Simulation summary

DFT (r2SCAN) predicts that magnesium zinc silicide (MgZnSi) [F-43m, No. 216] has a unit-cell volume of 211.3 Å³ and a number of formula units Z of 4.
DFT (r2SCAN) gives hafnium vanadium nitride (Hf₂VN₄) [R3m, No. 160] a volume of the unit cell (hexagonal axes) of 244.4 Å³, a number of atoms in the cell of 21 and a volume per atom of 11.64 Å³.